r2SCAN run on LiRhSe2 (R-3m) finished: cell volume V (hexagonal axes, Z = 3) = 220.9 Å³
PBE run on Ge3MoSi3W2 (C2) finished: cell volume (Z = 2) = 261.8 Å³
r2SCAN run on V3W4 (R-3) finished: unit cell volume (hexagonal axes, 42 atoms) = 617.2 Å³
r2SCAN+rVV10 run on HfSe (I4_1md) finished: cell volume V (Z = 4) = 153.3 Å³
r2SCAN run on Ag6Al3La2 (P-62m) finished: cell volume (Z = 1) = 238.6 Å³
r2SCAN run on Pd4SnB (Cmc21) finished: unit cell volume (Z = 4) = 366.7 Å³
r2SCAN run on As4Cu3Mg3 (P-43m) finished: volume of the conventional unit cell (Z = 1) = 197.3 Å³
rev-vdW-DF2 run on (CH3F)2(Cl2) (C2/m) finished: cell volume = 321.1 Å³, number of atoms in the cell = 24
r2SCAN+rVV10 run on AgTa4Te8 (R-3m) finished: unit-cell volume (hexagonal axes, 39 atoms) = 1081 Å³
rev-vdW-DF2 run on As2STe2 (R-3m) finished: unit cell volume (hexagonal axes) = 384.8 Å³, number of formula units Z = 3
PBEsol run on Cu4Si2Ti3 (P-62m) finished: volume of the conventional unit cell = 119.7 Å³, number of atoms in the cell = 9
r2SCAN run on sudburyite (palladium antimonide) finished: conventional cell volume = 82.45 Å³, number of atoms in the cell = 4
r2SCAN run on MgGa2Se4 (I-4) finished: volume of the unit cell (14 atoms) = 358.4 Å³
r2SCAN run on As2InN2Sc3 (P3m1) finished: unit cell volume = 164.2 Å³, number of formula units Z = 1
PBEsol run on Br3InK (R3) finished: unit-cell volume (hexagonal axes) = 1059 Å³, number of atoms in the cell = 30, volume per atom = 35.30 Å³
HISS run on GeLaZn (P4/nmm) finished: cell volume V = 145.9 Å³, number of atoms in the cell = 6
r2SCAN run on CuGePS (R3m) finished: unit cell volume (hexagonal axes, 12 atoms) = 224.5 Å³
r2SCAN run on SnHgTeSe (Cm) finished: cell volume V (Z = 4) = 530.0 Å³
HISS run on NiAgPd2In2 (P3m1) finished: unit-cell volume (Z = 1) = 96.92 Å³, volume per atom = 16.15 Å³
r2SCAN run on Al2Ga2STe5 (P1) finished: unit cell volume (10 atoms) = 304.9 Å³, volume per atom = 30.49 Å³
HSE06 run on AgMo2S6Ta (Cm) finished: cell volume = 398.0 Å³, number of atoms in the cell = 20, volume per atom = 19.90 Å³
optB88-vdW run on CdHg3Te4 (R3m) finished: unit-cell volume (hexagonal axes) = 898.5 Å³, number of formula units Z = 3
PET-MAD-S 1.6 (machine-learned potential) run on CsNa2F3 (Immm) finished: unit-cell volume (12 atoms) = 206.3 Å³, volume per atom = 17.20 Å³
PBEsol run on GdMn2 (F-43m) (remark: not the ground state) finished: cell volume V = 365.7 Å³, number of atoms in the cell = 24, volume per atom = 15.24 Å³
PBEsol run on AgAlMg6 (Fmmm) finished: conventional cell volume = 652.8 Å³, number of formula units Z = 4, volume per atom = 20.40 Å³
LDA run on MgLaYO4 (I4mm) finished: unit cell volume (14 atoms) = 172.7 Å³
PBEsol run on AsBiSn6 (R3m) finished: unit cell volume (hexagonal axes) = 656.2 Å³, number of atoms in the cell = 24
PBEsol run on Co6NbTi (Fm-3m) finished: unit cell volume = 359.3 Å³, number of atoms in the cell = 32, volume per atom = 11.23 Å³
LDA run on wurtzite InSb (P63mc) finished: unit cell volume = 134.0 Å³, number of atoms in the cell = 4, volume per atom = 33.50 Å³
PET-OMat-S (machine-learned potential) run on TaAs (tantalum arsenide) (I4_1md) finished: unit cell volume = 141.1 Å³, number of atoms in the cell = 8
MACE-MPA-0 (machine-learned potential) run on Mn2CoNi (P4/mmm) finished: cell volume V = 49.07 Å³, number of formula units Z = 1
PBE run on HfZrO4 (Pmmn) finished: volume of the conventional unit cell = 137.6 Å³, number of atoms in the cell = 12